DFT results

With r2SCAN, we obtain for TlHPO₃ [P2₁/c] a B/G of 1.89, a vl of 2.59 km s⁻¹, a transverse elastic wave velocity vt of 1.44 km s⁻¹, a Debye velocity of 1.61 km s⁻¹, a Debye temperature θD of 193 K and an amorphous limit of the lattice thermal conductivity of 0.50 W m-1 K-1.
With r²SCAN+rVV10, we obtain for neutral Ni on the In site (Ni(In)) in intermetallic Ni₄AuIn [F4̄3m] (cell size N_atoms = 24) (remark: not the ground state; doubtful) a DOS within ~0.4 eV of EF of 1.125 states/eV per atom.
With r²SCAN+rVV10, we obtain for the thallium terbium selenide TlTbSe₂ [R3̄m] (at 600 kelvin) an upper cut-off frequency enclosing 50% of the integrated spectral thermal conductivity κ(ω) of 34 cm-1 and an upper cut-off frequency enclosing 90% of the integrated spectral thermal conductivity κ(ω) of 143 cm-1.
With r2SCAN, we obtain for intermetallic CaGa₆Al₂ [Immm] a Bader partial charge averaged over Ca sites of 1.40 e, a Bader partial charge averaged over Ga sites of -0.54 e and a Bader partial charge averaged over Al sites of 0.93 e.
With r²SCAN+rVV10, we obtain for a-IGO (In:Ga = 52:48) (remark: a learned potential made the glass) a mass density of 6.179 g/cm3, an E-modulus of 112.239 GPa, a mean cation coordination number of 5.215, an avg. bond length of 2.050 Å and a ΔE_form of -1.888 eV atom⁻¹.
Calculations on silicon(IV) oxide [C2/c] with r2SCAN yield a Si 3p orbital occupancy per atom of 0.9, an occupied Si 3p band center relative to the valence band maximum of -4.53 eV, an O 2p orbital occupancy per atom of 5.2 and an occupied O 2p band center relative to the valence band maximum of -2.64 eV.
Calculations on Al on the Mo site (Al(Mo)) in aluminum molybdenum oxide Al₂MoO₆ [P4₂/mnm] with HSE06 (remark: further charges may be stable) yield a (-1/-2) level relative to the valence band maximum of 0.12 eV, a (-1/-2) level's depth below the conduction band minimum of 2.09 eV, a (-2/-3) level relative to the valence band maximum of 1.25 eV and a (-2/-3) level's depth below the conduction band minimum of 0.96 eV.
Calculations on Sc3Cu3GeSi2 [P-62m] with r2SCAN yield a B0 of 117 GPa.
Calculations on a N dopant on a S site (N(S)) in barium zinc tin sulfide BaZnSnS₄ [Fdd2] (16b site (0.03, 0.38, 0.63), under growth conditions most favorable to the defect) with r²SCAN+rVV10 with HSE06 band edges yield a midgap formation energy of 3.12 eV.
With r²SCAN + spin-orbit coupling, we obtain for the potassium sodium titanium fluoride KNaTiF₆ [P312] a VB spin splitting of 5 meV and a CB spin splitting of 0.00 meV.
Calculations on the strontium platinum antimonide SrPtSb₂ [Cmcm] with r²SCAN+rVV10 yield an average interband dielectric loss factor ε″ over the 800–2500 nm band of 27.
With r²SCAN+rVV10 with HSE06 band edges, we obtain for an orthorhombic ScAlN₂(110) [wurtzite (10-10)]/trigonal SiO₂(011̄1) heterostructure a VBO (ScAlN₂ − SiO₂) of 3.18 eV and a CBO (ScAlN₂ − SiO₂) of -0.47 eV.